- Li2HgGeS3Se in P1, P1 order with 50% unlike pairs: revM06 theoretical band-gap energy 3.98 eV
- ordered Sc3.5In1.5N in I4/mmm: r²SCAN volumetric mass density 4.89 g cm⁻³, energy relative to competing phases 62 meV per atom, E_coh 4.84 eV per atom, total DOS at the Fermi energy 0.18 per eV per atom
- AgF6GaRb2 in Fm-3m: r²SCAN EFG V_zz (Rb) 0.00 ×10²¹ V/m², EFG V_zz (Ag) 0.00 ×10²¹ V/m², EFG V_zz (Ga) 0.00 ×10²¹ V/m², EFG V_zz (F) 10.1 ×10²¹ V/m², F-site field-gradient asymmetry parameter 0.00
- As2Ni9Zn in I4/mmm: r2SCAN+SOC magnetic anisotropy energy density 0.32 MJ/m³, MCA energy 0.053 meV per magnetic atom
- BaCaSe4Sr2 in Cmmm, (010)-plane biaxial strain: -1.5%: GGA-PBEsol (remark: without LO-TO splitting) highest Γ-point phonon frequency 210 cm-1
- double perovskite FeO6SbSr2 in P21/c, evaluated at temperature T = 600 K: r2SCAN+U lattice heat conductivity 1.8 W m⁻¹ K⁻¹, isotopically pure κ_ph 1.8 W m⁻¹ K⁻¹, lattice contribution to the thermal conductivity with 100 nm grains 1.7 W m⁻¹ K⁻¹, lattice thermal diffusivity α_L 0.58 mm²/s, isochoric heat capacity Cv 3.12 MJ/(m³ K), heat-capacity-weighted anharmonic linewidth (% of frequency) 7.1
- Ge4Pd3Sr2Zn in P-4m2, under uniaxial strain of -0.5% in the [001] direction: HSE D(E) averaged from about 0.2 eV below to about 0.2 eV above E_F 0.356 states/eV per atom, energy difference ΔE with respect to the unstrained lattice 0.046 meV per atom, uniaxial normal stress (compression negative) -0.366 GPa
- In5Sn4Bi in P4/mmm: r²SCAN formation enthalpy 0.11 eV per atom
- Br2CSc2 in R-3m: r2SCAN+rVV10 shifted to the HSE06 gap theoretical onset–gap separation (E_onset − E_gap) 0.51 eV, direct absorption onset at α = 10 μm⁻¹ 2.05 eV, linear absorption coefficient (direct transitions, 589 nm) 19 per μm, limiting efficiency of a 0.5-micrometre-thick solar cell based on the direct absorption spectrum 15.6 %
- RhS4V in Pc: r2SCAN+rVV10 magnetic moment per atom 0.00 μB per atom
- Al2Br6I2Mn in C2/m: r2SCAN+U+rVV10 formation energy relative to the convex hull 9 meV per atom, volumetric mass density 3.82 g cm⁻³, spin-orbit-corrected formation energy per atom -1.120 eV per atom
- Ag2O6TeZr in R-3, electron carriers: HSE06+SOC Seebeck coefficient S at T = 300 K and doping concentration 1e+18 cm⁻³ -367 μV/K, Seebeck coefficient S at T = 300 K and doping concentration 1e+19 cm⁻³ -186 μV/K, Seebeck coefficient S at T = 300 K and doping concentration 1e+20 cm⁻³ -104 μV/K, Seebeck coefficient S at T = 300 K and doping concentration 1e+21 cm⁻³ -37 μV/K
- Ga8MgN8O16Zn15 in P1: B3LYP magnetic moment per atom 0.00 μB per atom
- Ba3NiO9Sn2 in P-3m1: r2SCAN+U bulk modulus B 112 GPa
- CrGeMn2 in Fm-3m: r²SCAN formation enthalpy -0.07 eV per atom
- YBiO2I2 in P4mm: HSE theoretical band-gap energy 2.65 eV